Computed values

r2SCAN gives NH4Cu(HSeO3)2Cl (space group Pnma) an energy above the ground-state hull of 45 meV per atom, a crystal binding energy relative to isolated atoms of 3.50 eV per atom and a mass density of 3.14 g/cm3.
r2SCAN gives SrAu11Ga (space group C2/m) a D(EF) with spin-orbit interaction of 0.26 per eV per atom.
PBEsol gives β-cristobalite SiO2 (space group #122) ((001)-plane biaxial strain: -0.8%) an E(ε) − E(0) of 0.315 meV per atom and an average in-plane stress (tensile positive) of -0.317 GPa.
DD-r²SCANH gives wurtzite BeSe (space group #186) a theoretical energy gap of 4.63 eV. In the lab, BeSe (adamantine, F-43m) shows a band gap of 4.3 eV (300 K).